ruthenium dioxide (RuO₂) [P4₂/mnm, tetragonal]; MS2; cell length a: 4.475 Å; unit-cell parameter c: 3.115 Å [experiment: a = 4.52, c = 3.12 Å (C4 (rutile) type)]